Simulation summary

Formula	Symmetry	Theory	Result
Yb	Fm-3m	r2SCAN	interband imaginary permittivity ε″ at 3 eV 7.6; interband imaginary permittivity ε″ at 5 eV 1.7
Fe23O25	P-1	r²SCAN+U shifted to the HSE06 gap	calculated absorption onset relative to the band gap 0.09 eV; direct absorption edge (α = 10 μm⁻¹) 1.85 eV; coefficient of direct absorption for 589 nm light 7.6 per μm; limiting efficiency of a 0.5-micrometre-thick solar cell based on the direct absorption spectrum 28.7 %